Calculated properties

[WC] Cd6S5Se (P3m1) (remark: doubtful: it includes the strain energy of another functional's geometry): ΔEf = -0.62 eV atom⁻¹